[TM] tetragonal intermetallic CuAuSn (I4/mmm): density of states within about 0.4 eV of the Fermi energy = 0.305 states/eV per atom
[r2SCAN] Sr2Mg4Ge3Si (P-4m2): DOS at EF = 0.24 per eV per atom
[r2SCAN] Al11O15N (P1): volume per atom = 9.2 Å3/atom
[HISS+SOC] rhombohedral lanthanum nickel aluminum germanide (LaNiAl₄Ge₂) (R-3m), -2% (0001) biaxial strain: volume per atom = 18.7 Å3/atom
[HSE06] LaHfSbO6 (P312): theoretical min. direct gap = 5.30 eV, crystallographic density Dx = 6.86 g cm⁻³, energy relative to competing phases = 31 meV atom⁻¹
[r2SCAN] Ba2CuGa (P21/m): modulus of the gallium nuclear quadrupole coupling e²Qq/h = 22.1 MHz, position of the highest-frequency peak in the gallium NQR spectrum = 11.3 MHz
[r2SCAN] hexagonal intermetallic Y₂ScMg₆ (P6/mmm): reflectivity at 450 nm = 56 %, reflectivity at 550 nm = 64 %, reflectivity at 633 nm = 65 %, reflectivity at 650 nm = 64 %
[r2SCAN+rVV10 with HSE06 band edges] Fm-3m La(110) on Pnma NdRhO3(100) (remark: this method failed a lab check: a barrier's change between two metals on one substrate; 4f levels left out): electron Schottky barrier = 0.700 eV, hole Schottky barrier = 1.56 eV
[r2SCAN] Ru2RhAgAl6 (Amm2): E_form = -0.62 eV per atom
[r2SCAN+rVV10] tetragonal AgCuCdSnSe₄ (I-4): ⟨q_Bader⟩(Ag) = 0.30 e, ⟨q_Bader⟩(Cu) = 0.44 e, ⟨q_Bader⟩(Cd) = 0.79 e, ⟨q_Bader⟩(Sn) = 1.24 e, ⟨q_Bader⟩(Se) = -0.69 e
[r2SCAN] monoclinic intermetallic ScTi₂Pd₈ (C2/m): ε2 at 0.5 eV excluding the intraband (Drude) term = 66, ε2 at 0.75 eV excluding the intraband (Drude) term = 48, ε2 at 1 eV excluding the intraband (Drude) term = 36, ε2 at 1.25 eV excluding the intraband (Drude) term = 29, ε2 at 1.5 eV excluding the intraband (Drude) term = 27, ε2 at 2 eV excluding the intraband (Drude) term = 26
[MACE-MPA-0 (machine-learned potential)] orthorhombic intermetallic Pd₅Bi (Cmme): E_form = -0.20 eV per atom